## LiSr₂SiO₄F [P2₁/m, monoclinic]
r2SCAN shifted to the HSE06 gap results
onset of direct absorption at 1 per μm: 7.43 eV
theoretical onset above band gap: 0.70 eV
onset of direct absorption at 10 per μm: 7.87 eV
direct absorption at 589 nm: 0.00 per μm
efficiency of an ideal solar cell 0.5 μm thick by direct absorption: 0.0 %

## Ba₃Cd₂As₄ [C2/m, monoclinic], (010) slab, outermost layer Ba₃Cd₂As₄, subsurface Ba₃Cd₂As₄
r2SCAN+rVV10 results
tensile surface stress averaged over directions: 0.4 N/m